compound	space group	system	method	remark	result
4H-SiC	-	Al_Si-N_C pair	HSE06	-	pairing energy for (Al_Si–N_C) (q = 0) formed from Al_Si (q = -1) + N_C (q = +1) (energy released on pairing) 1.06 eV
α-quartz SiO2	#154	C_Si-F_i pair	HSE06	some electrons of C_Si–F_i(-3) may be the host's own; C_Si–F_i(-3) may not be converged; C_Si–F_i can rearrange into a lower defect; some electrons of C_Si(-2) may be the host's own; the host may rearrange around C_Si(-2); F_i can rearrange into a lower defect	pairing energy for EF at the CBM (energy released on pairing) -0.70 eV